First-principles data

At the r2SCAN+rVV10 level, C18H16N2S2 in P21/c, #14 shows an electron effective mass m* of 4.30 mₑ.
According to r2SCAN+rVV10, InSb3 in P4/nmm has an average Bader charge of In of 0.48 e and an average Bader charge of Sb of -0.16 e.
According to r2SCAN, CaRu2SiGe in I4mm has a crystal density of 6.523 g/cc, an avg. NN distance r_NN of 2.541 angstrom, an a-axis length of 4.225 angstrom, a lattice parameter c of 9.784 angstrom and a mean interatomic distance between ruthenium and its 4 nearest neighbouring atoms of 2.395 angstrom.
At the r2SCAN level, Mn3Ni2Be20Al5 in Cmc21, #36 shows a largest local moment of 2.55 μ_B, a saturation magnetisation μ_0M_s of 0.00 T, a Fermi-level spin polarization magnitude of 0.00 % and an E(lowest non-FM order) − E(FM) of -52 meV per magnetic atom.
At the CHGNet 0.3.0 (machine-learned potential) level, anti-ThCr2Si2-type Gd2BiO2 (-1% biaxial strain in the (001) plane) shows a V/N of 20.7 Å^3/atom.
According to r2SCAN, the (12-30) facet of Tl3TaO4 in P63, #173 has a specific surface energy of 0.15 J/m^2.
At the r2SCAN level, TiMnNi2Ir2Al2 in P-4m2, #115 shows an EFG asymmetry parameter η at the Ni site of 0.38, a Ni NQCC (absolute value) of 12.0 MHz and a position of the highest-frequency peak in the nickel NQR spectrum of 6.15 MHz.
According to HSE06, SrO2 in Cmcm has a calculated E_g^dir of 4.781 eV.